crystal  system  functional  remark  formation energy of the +1 charge state [eV]  formation energy of the 0 charge state [eV]  formation energy of the -1 charge state [eV]
amorphous Y2O3  H on O's site, mean over sites, Fermi level at the valence band's top, against H2 molecules and O2 molecules  r2SCAN  the same calculation in HSE06 failed its lab check; a learned potential made the glass  2.12  5.84  9.70